We ran HSE on Ga2BAs2O8(AsO4) (space group I-4) and found that its formation enthalpy is -1.6 eV per atom.

When Sb2S3 (space group P21/m) is calculated with r²SCAN, the formation enthalpy is -0.3 eV per atom. As measured, Sb2S3 (Pnma) has a formation enthalpy of -0.312 eV/atom (298 K).

When Cs2AuScI6 (space group P4/mmm) is calculated with rev-vdW-DF2, the formation enthalpy is -1.1 eV per atom.

When K2AgAlAs2 (space group Ibam) is calculated with r2SCAN+rVV10, the formation enthalpy is -0.6 eV per atom.

We ran r²SCAN on LaRhP (space group I41md) and found that its formation enthalpy is -1.4 eV per atom.

We ran r2SCAN+D4 on TiBr2F2 (space group I4/mmm) and found that its formation enthalpy is -2.5 eV per atom.

When Gd2GaAlO6 (space group C2/m) is calculated with GGA-PBEsol, the formation enthalpy is -2.9 eV per atom.

When Sr3AsCl3 (space group Pm-3m) is calculated with r2SCAN+rVV10, the formation enthalpy is -2.4 eV per atom.

We ran r2SCAN+rVV10 on Li2NiFe2O5 (space group I4/mmm) and found that its formation enthalpy is -1.7 eV per atom.

We ran r2SCAN+rVV10 on HgTa2S4 (space group R-3m) and found that its formation enthalpy is -1.0 eV per atom.

When Sr2Ta2O7 (space group Imma) is calculated with r²SCAN, the formation enthalpy is -3.3 eV per atom.

We ran r2SCAN+D4 on GeF2 (space group Pnma) and found that its formation enthalpy is -2.2 eV per atom. In experiments on GeF2 (P212121), the formation enthalpy is -157.35 kcal/mol (298 K).

We ran GGA-PBEsol on InGaAl2N4 (space group I-42m) and found that its formation enthalpy is -0.9 eV per atom.

We ran GGA-PBEsol on MoIn4 (space group Immm) and found that its formation enthalpy is 0.5 eV per atom.

We ran GGA-PBEsol on HfNb3B8 (space group P6/mmm) and found that its formation enthalpy is -0.9 eV per atom.

When TiRh3 (space group Pm-3m) is calculated with r²SCAN, the formation enthalpy is -0.7 eV per atom.